First-principles data

SevenNet-0 (machine-learned potential) predicts that Ag7Al (space group Fmmm) (remark: without LO-TO splitting) has a highest zone-center phonon of 193 cm⁻¹.
r2SCAN+rVV10 gives TlInNpCl6 (space group P4_2nm) a nearest neighbours (Np–Cl) of 2.61 Å, a nearest neighbours (In–Cl) of 3.07 Å and a nearest neighbours (Tl–Cl) of 3.11 Å.
DFT (r2SCAN) predicts that Pd5SnP (space group P4/mmm) has a shear modulus of 44.0 GPa, a Young's modulus of 122 GPa, a Poisson ratio of 0.38, a density of 10.4 g/cm³, a hydrostatic bulk modulus of 171 GPa and a universal anisotropy index of 0.51.
r2SCAN shifted to the HSE06 gap predicts that Pb2MgO5 (space group Cmcm) has a calculated onset above band gap of 0.67 eV, an onset of direct absorption at 10 per μm of 2.68 eV, a direct absorption at 589 nm of 0.79 per μm and an efficiency of an ideal solar cell 0.5 μm thick by direct absorption of 14.1 %.
r2SCAN+rVV10 predicts that cubic Laves phase PrPt2 (110) on top of cubic TaN (100) has a work of separation of 2.19 J/m², a shortest distance across of 2.25 Å and a contact potential of 0.453 eV.
DFT-PBEsol gives Ag2CdZrTe4 (space group I-42m) a bulk modulus of 46 GPa.
r2SCAN+rVV10 gives the Pt (111)/TaSi2 (10−11) interface (remark: this method failed its lab check) a work of separation of 4.43 J/m² and a contact angle of 0 degrees.
DFT (r2SCAN) predicts that La3Pd4In2 (space group C2/m) has a volume of 23.9 Å³ per atom.